Calculations on Ag$_2$F$_6$Hf (space group P4$_2$/mnm, tetragonal) with r2SCAN shifted to the HSE06 gap yield a refractive index extrapolated to infinite wavelength of 1.54, an ε$_{inf}$ of 2.37, a refractive index at a wavelength of 589 nm of 1.55, a Δn(λ → ∞) of 0.016, a birefringence (λ = 589 nm) of 0.016 and a ν$_d$ of 61.